{"formula": "CdSrHg2", "sg": "Fm-3m", "xc": "PBEsol", "volume of the conventional unit cell (Z = 4) [Å³]": 401.7}